Calculated properties

crystal & space group & system & method & longest distance from Cu to its first shell of neighbours [Å] & mean transverse strain [%] \\
\hline
Sr₂CuF₆ & Cmce & uniaxial strain ∥ [100]: -0.5% & r²SCAN & 1.892 & 0.175 \\